Computed values

Calculations on chalcopyrite SnCdSb₂ (absolute temperature 600 K) with r2SCAN+rVV10 yield a cubic force at classical thermal amplitudes (% of harmonic) of 28, a 100 × τ_4ph⁻¹/τ_total⁻¹ for heat-carrying modes of 35 and an off-diagonal contribution to lattice thermal conductivity in percent of 5. Calculations on orthorhombic perovskite yttrium cobaltite (absolute temperature 300 K) with r2SCAN+U yield a cubic force at classical thermal amplitudes (% of harmonic) of 14, a 100 × τ_4ph⁻¹/τ_total⁻¹ for heat-carrying modes of 4 and an off-diagonal contribution to lattice thermal conductivity in percent of 4. With r2SCAN+rVV10, we obtain for K2S2 in P-62m (at 300 K) a cubic force at classical thermal amplitudes (% of harmonic) of 29, a 100 × τ_4ph⁻¹/τ_total⁻¹ for heat-carrying modes of 14 and an off-diagonal contribution to lattice thermal conductivity in percent of 14. Calculations on Al₅As₂PSe₃ in Pmm2 (absolute temperature 600 K) with DFT (r2SCAN) yield a cubic force at classical thermal amplitudes (% of harmonic) of 23, a 100 × τ_4ph⁻¹/τ_total⁻¹ for heat-carrying modes of 22 and an off-diagonal contribution to lattice thermal conductivity in percent of 2. Calculations on ZnMg₂BN₃ in P6₃/mmc (absolute temperature 600 K) with DFT (r2SCAN) yield a cubic force at classical thermal amplitudes (% of harmonic) of 24, a 100 × τ_4ph⁻¹/τ_total⁻¹ for heat-carrying modes of 16 and an off-diagonal contribution to lattice thermal conductivity in percent of 2. Calculations on Cs2CuF4 in Cmce (at 300 K) with DFT (r2SCAN) yield a cubic force at classical thermal amplitudes (% of harmonic) of 26, a 100 × τ_4ph⁻¹/τ_total⁻¹ for heat-carrying modes of 17 and an off-diagonal contribution to lattice thermal conductivity in percent of 11. Calculations on CrScZnO₄ in Imma (absolute temperature 600 K) with r2SCAN+U yield a cubic force at classical thermal amplitudes (% of harmonic) of 23, a 100 × τ_4ph⁻¹/τ_total⁻¹ for heat-carrying modes of 10 and an off-diagonal contribution to lattice thermal conductivity in percent of 5. With r2SCAN+rVV10, we obtain for Sr3Si2P4 in C2/c (at 600 K) a cubic force at classical thermal amplitudes (% of harmonic) of 26, a 100 × τ_4ph⁻¹/τ_total⁻¹ for heat-carrying modes of 13 and an off-diagonal contribution to lattice thermal conductivity in percent of 12. With DFT (r2SCAN), we obtain for Al₃Sr₃Ge₂SbO₁₄ in P321 (absolute temperature 300 K) a cubic force at classical thermal amplitudes (% of harmonic) of 15, a 100 × τ_4ph⁻¹/τ_total⁻¹ for heat-carrying modes of 17 and an off-diagonal contribution to lattice thermal conductivity in percent of 22. With r2SCAN+U, we obtain for TaMnCa₂O₆ in P2₁/m (absolute temperature 600 K) a cubic force at classical thermal amplitudes (% of harmonic) of 21, a 100 × τ_4ph⁻¹/τ_total⁻¹ for heat-carrying modes of 11 and an off-diagonal contribution to lattice thermal conductivity in percent of 30. Calculations on RbUO3 in Pm-3m (at 600 K) with r2SCAN+U yield a cubic force at classical thermal amplitudes (% of harmonic) of 22, a 100 × τ_4ph⁻¹/τ_total⁻¹ for heat-carrying modes of 16 and an off-diagonal contribution to lattice thermal conductivity in percent of 8. Calculations on VMg₂O₃ in Immm (absolute temperature 300 K) with r2SCAN+U yield a cubic force at classical thermal amplitudes (% of harmonic) of 14, a 100 × τ_4ph⁻¹/τ_total⁻¹ for heat-carrying modes of 7 and an off-diagonal contribution to lattice thermal conductivity in percent of 1. Calculations on Na2SiO3 in Cmc21 (at 300 K) with DFT (r2SCAN) yield a cubic force at classical thermal amplitudes (% of harmonic) of 16, a 100 × τ_4ph⁻¹/τ_total⁻¹ for heat-carrying modes of 11 and an off-diagonal contribution to lattice thermal conductivity in percent of 7. Calculations on Ba2SrO3 in Fddd (at 300 K) with DFT (r2SCAN) yield a cubic force at classical thermal amplitudes (% of harmonic) of 18 and a 100 × τ_4ph⁻¹/τ_total⁻¹ for heat-carrying modes of 14. Calculations on MoWSe₄ in P3̄m1 (absolute temperature 300 K) with r2SCAN+rVV10 yield a cubic force at classical thermal amplitudes (% of harmonic) of 12, a 100 × τ_4ph⁻¹/τ_total⁻¹ for heat-carrying modes of 2 and an off-diagonal contribution to lattice thermal conductivity in percent of 0.00. With DFT (r2SCAN), we obtain for NbBaO₂N in P4mm (absolute temperature 600 K) a cubic force at classical thermal amplitudes (% of harmonic) of 20, a 100 × τ_4ph⁻¹/τ_total⁻¹ for heat-carrying modes of 12 and an off-diagonal contribution to lattice thermal conductivity in percent of 8. With r2SCAN+rVV10, we obtain for Zn₄TeSe₃ in P4̄3m (absolute temperature 300 K) a cubic force at classical thermal amplitudes (% of harmonic) of 22, a 100 × τ_4ph⁻¹/τ_total⁻¹ for heat-carrying modes of 17 and an off-diagonal contribution to lattice thermal conductivity in percent of 2. With DFT (r2SCAN), we obtain for BiMgO₅P in P2₁/c (absolute temperature 300 K) a cubic force at classical thermal amplitudes (% of harmonic) of 13, a 100 × τ_4ph⁻¹/τ_total⁻¹ for heat-carrying modes of 7 and an off-diagonal contribution to lattice thermal conductivity in percent of 14. With DFT (r2SCAN), we obtain for sigma-AlTa₂ in P4₂/mnm (absolute temperature 300 K) a cubic force at classical thermal amplitudes (% of harmonic) of 11, a 100 × τ_4ph⁻¹/τ_total⁻¹ for heat-carrying modes of 9 and an off-diagonal contribution to lattice thermal conductivity in percent of 1. With r2SCAN+U, we obtain for MnCuAg₂O₄ in P2/m (absolute temperature 300 K) a cubic force at classical thermal amplitudes (% of harmonic) of 16, a 100 × τ_4ph⁻¹/τ_total⁻¹ for heat-carrying modes of 17 and an off-diagonal contribution to lattice thermal conductivity in percent of 2. With DFT (r2SCAN), we obtain for BiInPt₂Hf₂ in I4̄2d (absolute temperature 600 K) a cubic force at classical thermal amplitudes (% of harmonic) of 20, a 100 × τ_4ph⁻¹/τ_total⁻¹ for heat-carrying modes of 7 and an off-diagonal contribution to lattice thermal conductivity in percent of 5. Calculations on monoclinic manganese metavanadate (absolute temperature 600 K) with r2SCAN+U yield a cubic force at classical thermal amplitudes (% of harmonic) of 22, a 100 × τ_4ph⁻¹/τ_total⁻¹ for heat-carrying modes of 17 and an off-diagonal contribution to lattice thermal conductivity in percent of 29. With DFT (r2SCAN), we obtain for TmNaS₂ in R3̄m (absolute temperature 300 K) a cubic force at classical thermal amplitudes (% of harmonic) of 20, a 100 × τ_4ph⁻¹/τ_total⁻¹ for heat-carrying modes of 9 and an off-diagonal contribution to lattice thermal conductivity in percent of 2. Calculations on niobium oxytrichloride in P4̄2₁m (absolute temperature 300 K) with r2SCAN+rVV10 yield a cubic force at classical thermal amplitudes (% of harmonic) of 17, a 100 × τ_4ph⁻¹/τ_total⁻¹ for heat-carrying modes of 24 and an off-diagonal contribution to lattice thermal conductivity in percent of 8. Calculations on Mg₆GeO₈ in Fm3̄m (absolute temperature 600 K) with DFT (r2SCAN) yield a cubic force at classical thermal amplitudes (% of harmonic) of 19, a 100 × τ_4ph⁻¹/τ_total⁻¹ for heat-carrying modes of 7 and an off-diagonal contribution to lattice thermal conductivity in percent of 12. With DFT (r2SCAN), we obtain for Ho₂SrS₄ in Pnma (absolute temperature 600 K) a cubic force at classical thermal amplitudes (% of harmonic) of 25, a 100 × τ_4ph⁻¹/τ_total⁻¹ for heat-carrying modes of 13 and an off-diagonal contribution to lattice thermal conductivity in percent of 18. With r2SCAN+rVV10, we obtain for NaKCsSb in P3̄m1 (absolute temperature 300 K) a cubic force at classical thermal amplitudes (% of harmonic) of 25, a 100 × τ_4ph⁻¹/τ_total⁻¹ for heat-carrying modes of 11 and an off-diagonal contribution to lattice thermal conductivity in percent of 10. With r2SCAN+U, we obtain for NaVS₂O₈ in C2/m (absolute temperature 300 K) a cubic force at classical thermal amplitudes (% of harmonic) of 14. With r2SCAN+rVV10, we obtain for BaB2Se4 in Cc (at 600 K) a cubic force at classical thermal amplitudes (% of harmonic) of 22, a 100 × τ_4ph⁻¹/τ_total⁻¹ for heat-carrying modes of 23 and an off-diagonal contribution to lattice thermal conductivity in percent of 33. Calculations on AgAsO₂ in C2 (absolute temperature 300 K) with DFT (r2SCAN) yield a cubic force at classical thermal amplitudes (% of harmonic) of 18, a 100 × τ_4ph⁻¹/τ_total⁻¹ for heat-carrying modes of 22 and an off-diagonal contribution to lattice thermal conductivity in percent of 17. Calculations on Sr₂CuB₂O₆ in C2/m (absolute temperature 600 K) with DFT (r2SCAN) yield a cubic force at classical thermal amplitudes (% of harmonic) of 20, a 100 × τ_4ph⁻¹/τ_total⁻¹ for heat-carrying modes of 29 and an off-diagonal contribution to lattice thermal conductivity in percent of 27. Calculations on HfAgYS₄ in Imma (absolute temperature 600 K) with DFT (r2SCAN) yield a cubic force at classical thermal amplitudes (% of harmonic) of 28, a 100 × τ_4ph⁻¹/τ_total⁻¹ for heat-carrying modes of 16 and an off-diagonal contribution to lattice thermal conductivity in percent of 23.